| compound | symmetry | theory | remark | result |
|---|---|---|---|---|
| orthorhombic CdP2 (cadmium diphosphide) | Pna2_1, no. 33 | r²SCAN + SOC | - | thermopower S (undoped, T = 900 K) -142 μV/K |
| rhombohedral Mg1 Sb2 Te4 | R-3m, no. 166 | HSE06 + SOC | - | thermopower S (undoped, T = 300 K) -322 μV/K; thermopower S (undoped, T = 600 K) -191 μV/K; thermopower S (undoped, T = 900 K) -176 μV/K |
| trigonal Se1 Te1 Zn2 | P3m1, no. 156 | r²SCAN + SOC | The undoped crystal's own electrons and holes change the coefficient by 10 μV/K or more up to 10¹⁸ per cm³ at 900 K, and the second set's often at heavier doping and lower temperature too. Those values hang on the gap, and on giving electrons and holes the same relaxation time. r2SCAN usually makes a gap too narrow. HSE06 gives these bands a gap of 1.21 eV | thermopower S (undoped, T = 600 K) -315 μV/K; thermopower S (undoped, T = 900 K) -236 μV/K |
| triclinic In2 S3 Si1 | P-1, no. 2 | HSE06 + SOC | - | intrinsic S(900 K) along the σ_max axis -264 μV/K; zero-doping Seebeck coefficient at 900 K in the second most conductive principal direction 146 μV/K; thermopower S at 900 K (undoped, direction of third-highest electrical conductivity) -334 μV/K |
| cubic Hg1 Mg3 Te4 | P-43m, no. 215 | r²SCAN + SOC | - | thermopower S (undoped, T = 900 K) -493 μV/K |
| monoclinic Ag2 O4 Si1 Zn1 | Pc, no. 7 | r²SCAN + SOC | The undoped crystal's own electrons and holes change the coefficient by 10 μV/K or more up to 10¹⁹ per cm³ at 900 K, and the second set's often at heavier doping and lower temperature too. Those values, of which some even have their sign reversed, hang on the gap, and on giving electrons and holes the same relaxation time. r2SCAN usually makes a gap too narrow. HSE06 gives these bands a gap of 2.18 eV; The holes are so heavy that they may hop rather than move in bands, which the calculation assumes | thermopower S (undoped, T = 600 K) -736 μV/K; thermopower S (undoped, T = 900 K) -503 μV/K |
| SrAuScSe3 | P21/m | HSE06 + SOC | - | thermopower S (undoped, T = 300 K) -101 μV/K; thermopower S (undoped, T = 600 K) -57 μV/K; thermopower S (undoped, T = 900 K) -50 μV/K |
| Y2Se2S | Cmcm | HSE06 + SOC | - | undoped a-axis Seebeck coefficient at 600 K -558 μV/K; undoped a-axis Seebeck coefficient at 900 K -428 μV/K; intrinsic b-axis thermopower at 600 K -260 μV/K; intrinsic b-axis thermopower at 900 K -215 μV/K; Seebeck coefficient along c at zero doping and T = 600 K 479 μV/K; Seebeck coefficient along c at zero doping and T = 900 K 317 μV/K |
| monoclinic Cd4 Hg1 O5 | C2/m, no. 12 | r²SCAN + SOC | The undoped crystal's own electrons and holes change the coefficient by 10 μV/K or more up to 10²¹ per cm³ at 300 K, up to 10²¹ at 600 K and up to 10²¹ at 900 K, and the second set's often at heavier doping and lower temperature too. Those values hang on the overlap, and on giving electrons and holes the same relaxation time. r2SCAN can close a real gap | thermopower S (undoped, T = 300 K) 37 μV/K; thermopower S (undoped, T = 600 K) 30 μV/K; thermopower S (undoped, T = 900 K) 18 μV/K |
| monoclinic As2 P6 Sr5 | C2/m, no. 12 | r²SCAN + SOC | The undoped crystal's own electrons and holes change the coefficient by 10 μV/K or more up to 10¹⁸ per cm³ at 900 K, and the second set's often at heavier doping and lower temperature too. Those values hang on the gap, and on giving electrons and holes the same relaxation time. r2SCAN usually makes a gap too narrow. HSE06 gives these bands a gap of 1.70 eV | thermopower S (undoped, T = 900 K) -305 μV/K |
| tetragonal Na1 P1 Zn1 | P4/nmm, no. 129 | HSE06 + SOC | - | undoped a-axis Seebeck coefficient at 900 K -209 μV/K |
| Zr2Ni2InBi | I-42d | r²SCAN + SOC | The undoped crystal's own electrons and holes change the coefficient by 10 μV/K or more up to 10¹⁹ per cm³ at 600 K and up to 10²⁰ at 900 K, and the second set's often at heavier doping and lower temperature too. Those values, of which some even have their sign reversed, hang on the gap, and on giving electrons and holes the same relaxation time. HSE06 gives these bands a gap of 0.50 eV | thermopower S (undoped, T = 300 K) -269 μV/K; thermopower S (undoped, T = 600 K) -174 μV/K; thermopower S (undoped, T = 900 K) -161 μV/K |
| CuScHfS4 | Imma | HSE06 + SOC | - | undoped a-axis Seebeck coefficient at 600 K -133 μV/K; undoped a-axis Seebeck coefficient at 900 K -105 μV/K; intrinsic b-axis thermopower at 600 K -332 μV/K; intrinsic b-axis thermopower at 900 K -186 μV/K; Seebeck coefficient along c at zero doping and T = 600 K -136 μV/K; Seebeck coefficient along c at zero doping and T = 900 K -40 μV/K |
| monoclinic Au1 Ba1 Se3 | P2_1/m, no. 11 | HSE06 + SOC | - | thermopower S (undoped, T = 300 K) -2 μV/K; thermopower S (undoped, T = 600 K) -1 μV/K; thermopower S (undoped, T = 900 K) -1 μV/K |
| tetragonal Bi1 Ca2 Mg1 N1 | P4/mmm, no. 123 | r²SCAN + SOC | The undoped crystal's own electrons and holes change the coefficient by 10 μV/K or more up to 10²⁰ per cm³ at 300 K, up to 10²⁰ at 600 K and up to 10²⁰ at 900 K, and the second set's often at heavier doping and lower temperature too. Those values hang on the overlap, and on giving electrons and holes the same relaxation time. r2SCAN can close a real gap. HSE06 gives these bands no gap | thermopower S (undoped, T = 300 K) 21 μV/K; thermopower S (undoped, T = 600 K) 10 μV/K; thermopower S (undoped, T = 900 K) 1 μV/K |
| triclinic Ag2 Ba1 S3 Se1 Si1 | P1, no. 1 | r²SCAN + SOC | - | thermopower S (undoped, T = 600 K) -268 μV/K; thermopower S (undoped, T = 900 K) -174 μV/K |
| rhombohedral Ru3 Sn2 Ta2 | R3m, no. 160 | HSE06 + SOC | - | undoped a-axis Seebeck coefficient at 600 K -182 μV/K; undoped a-axis Seebeck coefficient at 900 K -13 μV/K; Seebeck coefficient along c at zero doping and T = 600 K -313 μV/K; Seebeck coefficient along c at zero doping and T = 900 K -210 μV/K |
| hexagonal B1 Lu1 Pt2 | P6_222, no. 180 | r²SCAN + SOC | The undoped crystal's own electrons and holes change the coefficient by 10 μV/K or more up to 10²¹ per cm³ at 300 K, up to 10²¹ at 600 K and up to 10²¹ at 900 K, and the second set's often at heavier doping and lower temperature too. Those values, of which some even have their sign reversed, hang on the overlap, and on giving electrons and holes the same relaxation time. r2SCAN can close a real gap. HSE06 gives these bands no gap | thermopower S (undoped, T = 300 K) 14 μV/K; thermopower S (undoped, T = 600 K) 5 μV/K; thermopower S (undoped, T = 900 K) -11 μV/K |
| monoclinic C7 Y4 | P2_1/c, no. 14 | r²SCAN + SOC | The undoped crystal's own electrons and holes change the coefficient by 10 μV/K or more up to 10¹⁹ per cm³ at 300 K, up to 10²⁰ at 600 K and up to 10²⁰ at 900 K, and the second set's often at heavier doping and lower temperature too. Those values, of which some even have their sign reversed, hang on the gap, and on giving electrons and holes the same relaxation time. r2SCAN usually makes a gap too narrow. HSE06 gives these bands a gap of 0.33 eV | intrinsic S(300 K) along the σ_max axis -134 μV/K; intrinsic S(600 K) along the σ_max axis -113 μV/K; intrinsic S(900 K) along the σ_max axis -110 μV/K; zero-doping Seebeck coefficient at room temperature in the second most conductive principal direction 88 μV/K; zero-doping Seebeck coefficient at 600 K in the second most conductive principal direction 73 μV/K; zero-doping Seebeck coefficient at 900 K in the second most conductive principal direction 51 μV/K |
| Sn5TeS4 | C2/m | r²SCAN + SOC | The undoped crystal's own electrons and holes change the coefficient by 10 μV/K or more up to 10¹⁹ per cm³ at 300 K, up to 10¹⁹ at 600 K and up to 10²⁰ at 900 K, and the second set's often at heavier doping and lower temperature too. Those values hang on the gap, and on giving electrons and holes the same relaxation time. r2SCAN can close a real gap. HSE06 gives these bands no gap | thermopower S at 600 K (undoped, direction of third-highest electrical conductivity) -36 μV/K; thermopower S at 900 K (undoped, direction of third-highest electrical conductivity) -24 μV/K |
| rhombohedral Al1 Ga4 Sb5 | R3m, no. 160 | HSE06 + SOC | - | undoped a-axis Seebeck coefficient at 600 K -446 μV/K; undoped a-axis Seebeck coefficient at 900 K -311 μV/K; Seebeck coefficient along c at zero doping and T = 600 K -275 μV/K; Seebeck coefficient along c at zero doping and T = 900 K -199 μV/K |
| monoclinic Ga2 P4 Sr3 | C2/c, no. 15 | r²SCAN + SOC | - | thermopower S (undoped, T = 900 K) 238 μV/K |
| tetragonal Ba2 Hf1 Se4 | I4/mmm, no. 139 | r²SCAN + SOC | The undoped crystal's own electrons and holes change the coefficient by 10 μV/K or more up to 10¹⁸ per cm³ at 600 K and up to 10¹⁹ at 900 K, and the second set's often at heavier doping and lower temperature too. Those values, of which some even have their sign reversed, hang on the gap, and on giving electrons and holes the same relaxation time. r2SCAN usually makes a gap too narrow. HSE06 gives these bands a gap of 1.12 eV | thermopower S (undoped, T = 600 K) -422 μV/K; thermopower S (undoped, T = 900 K) -314 μV/K |
| cubic Al1 As8 Ga7 | F-43m, no. 216 | HSE06 + SOC | - | thermopower S (undoped, T = 900 K) -478 μV/K |